{"compound": "RbBa2AcF8", "space_group": "#119", "method": "r2SCAN", "volume of the unit cell [Å³]": 471.1, "number of atoms in the cell": 24, "volume per atom [Å³]": 19.63}
{"compound": "Y5LiIn4", "space_group": "#123", "method": "r2SCAN", "unit-cell volume [Å³]": 262.3, "number of atoms in the cell": 10}
{"compound": "Ti6ON", "space_group": "#163", "method": "r2SCAN", "conventional cell volume (16 atoms) [Å³]": 217.6, "volume per atom [Å³]": 13.60}
{"compound": "CsGaCdCl6", "space_group": "P312", "method": "HSE06", "conventional cell volume (9 atoms) [Å³]": 292.7}
{"compound": "CuAuIn2Se4", "space_group": "P-42m", "method": "r²SCAN+rVV10", "cell volume (Z = 2) [Å³]": 413.9}
{"compound": "VPb2", "space_group": "#180", "method": "PBEsol", "volume of the unit cell [Å³]": 198.4, "number of formula units Z": 3, "volume per atom [Å³]": 22.05}
{"compound": "MgInSnAs3", "space_group": "#44", "method": "r²SCAN+rVV10", "unit cell volume [Å³]": 331.9, "number of atoms in the cell": 12, "volume per atom [Å³]": 27.66}
{"compound": "C24H15F6O8PS8", "space_group": "P-1", "method": "SevenNet-l3i5+D3(BJ) (machine-learned potential)", "volume of the conventional unit cell (Z = 1) [Å³]": 702.3}
{"compound": "Y2ZrAs3", "space_group": "#139", "method": "HSE06", "unit-cell volume [Å³]": 273.1, "number of atoms in the cell": 12}
{"compound": "Co4V2Si3Ge", "space_group": "#38", "method": "PET-OMat-S (machine-learned potential)", "unit cell volume [Å³]": 256.1, "number of formula units Z": 2}
{"compound": "HgZn3S4", "space_group": "#6", "method": "Stillinger-Weber (force field)", "unit cell volume [Å³]": 168.8, "number of atoms in the cell": 8}
{"compound": "AuGeP", "space_group": "P3m1", "method": "r2SCAN", "cell volume [Å³]": 52.94, "number of atoms in the cell": 3}
{"compound": "KAg2PS4", "space_group": "I-42m", "method": "PBE", "unit cell volume [Å³]": 374.9, "number of formula units Z": 2, "volume per atom [Å³]": 23.43}
{"compound": "Mo2O3", "space_group": "#206", "method": "r²SCAN+U", "cell volume (Z = 16) [Å³]": 994.4, "volume per atom [Å³]": 12.43}
{"compound": "Pb5STe4", "space_group": "I4/mmm", "method": "AM05", "unit cell volume (20 atoms) [Å³]": 652.1}
{"compound": "BaSr2Mg3O6", "space_group": "#5", "method": "HSE06", "unit cell volume (Z = 2) [Å³]": 379.2}
{"compound": "B4As3P", "space_group": "#215", "method": "GFN1-xTB (tight binding)", "unit-cell volume (8 atoms) [Å³]": 102.4, "volume per atom [Å³]": 12.81}
{"compound": "AcMg2", "space_group": "#194", "method": "r2SCAN", "cell volume [Å³]": 367.3, "number of atoms in the cell": 12}
{"compound": "TiHf3B4", "space_group": "Pmm2", "method": "r2SCAN", "cell volume V [Å³]": 98.91, "number of atoms in the cell": 8, "volume per atom [Å³]": 12.36}
{"compound": "SrCu", "space_group": "#194", "method": "LDA", "conventional cell volume [Å³]": 227.8, "number of atoms in the cell": 8, "volume per atom [Å³]": 28.47}
{"compound": "Ca2Cu2As3", "space_group": "Cmcm", "method": "r2SCAN", "cell volume (Z = 4) [Å³]": 555.8}
{"compound": "Pt2CuZn", "space_group": "#139", "method": "TM", "cell volume V (Z = 2) [Å³]": 108.8}
{"compound": "Mn3CoN", "space_group": "R3m", "method": "PBE", "conventional cell volume (hexagonal axes) [Å³]": 163.1, "number of formula units Z": 3}
{"compound": "BaCaAl7Ga", "space_group": "#3", "method": "SevenNet-l3i5 (machine-learned potential)", "unit-cell volume (10 atoms) [Å³]": 225.2}
{"compound": "HfZr3Sb2", "space_group": "#1", "method": "MACE-MPA-0 (machine-learned potential)", "unit cell volume [Å³]": 269.1, "number of formula units Z": 2}
{"compound": "Cd3Zn2S4Te", "space_group": "#160", "method": "PBEsol", "volume of the conventional unit cell (hexagonal axes) [Å³]": 724.9, "number of atoms in the cell": 30, "volume per atom [Å³]": 24.16}
{"compound": "CsPtGa2", "space_group": "#164", "method": "r²SCAN+rVV10", "cell volume (8 atoms) [Å³]": 238.2}
{"compound": "VTaO4", "space_group": "#119", "method": "PBEsol", "unit cell volume (Z = 2) [Å³]": 144.9, "volume per atom [Å³]": 12.07}
{"compound": "InAlTeO6", "space_group": "P312", "method": "LDA", "unit cell volume [Å³]": 97.02, "number of atoms in the cell": 9, "volume per atom [Å³]": 10.78}
{"compound": "Pd13Te3", "space_group": "#227", "method": "r2SCAN", "volume of the conventional unit cell [Å³]": 2092, "number of atoms in the cell": 128, "volume per atom [Å³]": 16.34}
{"compound": "Ba2Sr4TiO8", "space_group": "#139", "method": "r2SCAN", "unit cell volume (Z = 2) [Å³]": 542.3, "volume per atom [Å³]": 18.08}
{"compound": "Sr2CoAg", "space_group": "#62", "method": "PBE", "volume of the conventional unit cell (16 atoms) [Å³]": 470.1, "volume per atom [Å³]": 29.38}